Simulation summary

We ran LAK on Hf3SiO8 (Immm) (remark: doubtful: it includes the strain energy of another functional's geometry) and found that its ΔE_mix vs. P42/mnm SiO2 and P42/mnm HfO2 is 118.5 meV/atom.